DFT (r2SCAN) run on bulk PdAl finished: relative formation volume = -6.68 %, formation enthalpy = -180.2 kJ/mol, E(compound) − E(competing phases) = -19.4 kJ/mol
DFT (r2SCAN) run on Ge2PSe3Y6 (C2/m, monoclinic) finished: E above hull = 1 meV atom⁻¹, E_coh = 5.40 eV per atom, total DOS at the Fermi energy = 0.18 per eV per atom, bare Sommerfeld coefficient = 4.9 mJ/(mol K²), volumetric mass density = 5.34 g cm⁻³
DFT (r2SCAN) run on FLaTe (P4/nmm, tetragonal) finished: entropy at 298.15 K = 112.86 J/(mol K)
a learned potential, harmonic, at constant volume, without any electrons' part, on a structure that the potential relaxed and DFT didn't run on AgTe5 (Cmcm) finished: MLIP harmonic C_V(298 K) = 147.6 J/(mol K)
DFT (r2SCAN) run on NaHSeO4 (P21/c) finished: lattice vibrational entropy at 50 K = 14.7 J/(mol K), lattice vibrational entropy at 100 K = 44.8 J/(mol K), lattice vibrational entropy at 200 K = 98.7 J/(mol K), lattice vibrational entropy at 298 K = 141.4 J/(mol K), lattice vibrational entropy at 600 K = 234.5 J/(mol K), lattice vibrational entropy at 1000 K = 312.9 J/(mol K)
PBEsol+DMFT run on CaGaRh2Si (I4mm, tetragonal) finished: electronic specific heat coefficient C_el/T = 4.660 mJ/(mol K²)
PET-MAD, harmonic, on a structure that the potential relaxed and DFT didn't run on CuGaP (Pmm2) finished: MLIP ratio of the top to the bottom of the first phonon gap (1 if gapless) = 1.13, zero-point vibrational energy (ZPVE) from a machine-learning interatomic potential = 39.5 meV atom⁻¹, S_vib (298 K, MLIP) = 88.2 J/(mol K)
DFT (r2SCAN) run on Dy2CoGa8 (P4/mmm) finished: E above hull = 14 meV atom⁻¹, total DOS at the Fermi energy = 0.32 per eV per atom, bare Sommerfeld coefficient = 8.4 mJ/(mol K²), volumetric mass density = 8.09 g cm⁻³
r2SCAN+rVV10 run on Al2PSb (I-42d, tetragonal) finished: heat capacity at 50 K and constant volume = 20.0 J/(mol K), heat capacity at 100 K and constant volume = 43.6 J/(mol K), heat capacity at 200 K and constant volume = 74.4 J/(mol K), heat capacity at 298 K and constant volume = 86.4 J/(mol K), heat capacity at 600 K and constant volume = 96.0 J/(mol K), heat capacity at 1000 K and constant volume = 98.4 J/(mol K)
r2SCAN+rVV10 run on NiSr2Zn (R3m, rhombohedral) finished: E above hull = 7 meV atom⁻¹, E_coh = 2.75 eV per atom, total DOS at the Fermi energy = 0.62 per eV per atom, bare Sommerfeld coefficient = 5.88 mJ/(mol K²), volumetric mass density = 4.04 g cm⁻³
PBEsol+DMFT run on MoW3 (Immm), on the lattice of TaW3 finished: electronic specific heat coefficient C_el/T = 4.652 mJ/(mol K²)
DFT (r2SCAN) run on Mn2Fe2Ru (C2/m) finished: E above hull = 89 meV atom⁻¹, E_coh = 4.41 eV per atom, total DOS at the Fermi energy = 0.60 per eV per atom, bare Sommerfeld coefficient = 7.05 mJ/(mol K²), volumetric mass density = 8.33 g cm⁻³
r2SCAN, quasi-harmonic to first order, at constant pressure, with the electrons' part, if any run on AsCoMn (F-43m, cubic) finished: heat capacity at constant pressure at room temperature (r2SCAN) = 71.7 J/(mol K)
PBEsol+DMFT run on MgRh4Sc (F-43m, cubic), same cell size and shape as MgLaRh4 finished: electronic specific heat coefficient C_el/T = 12.222 mJ/(mol K²)
DFT (r2SCAN) run on PtRhRu4 (C2/m, monoclinic) finished: E above hull = 53 meV atom⁻¹, E_coh = 6.02 eV per atom, total DOS at the Fermi energy = 0.92 per eV per atom, bare Sommerfeld coefficient = 13.08 mJ/(mol K²), volumetric mass density = 14.04 g cm⁻³, SOC-corrected formation energy = 0.032 eV per atom
r2SCAN+rVV10 run on 63SnO2-27GeO2-10ZnO glass (mol%) (remark: a learned potential made the glass) finished: phonon entropy at room temperature = 2.37 k_B per atom, vibrational zero-point energy = 70.8 meV atom⁻¹